DFT results

trigonal TiV2C3 (#164), spin-orbit: if heavy by phonons alone in r2SCAN, at 300 K -> intrinsic (phonon-limited) resistivity ρ at 300 K 48.96 uOhm cm, r2SCAN electron mean free path at 300 K, including any spin-orbit correction 2.9 nm